[the RPA on the rivals' mixture (on r²SCAN's orbitals)] intermetallic HfPt5Al in No. 123: RPA energy with respect to decomposition products = 43 meV per atom
[the RPA on the rivals' mixture (on r²SCAN's orbitals)] CoBO3 in R-3c: RPA energy with respect to decomposition products = 40 meV per atom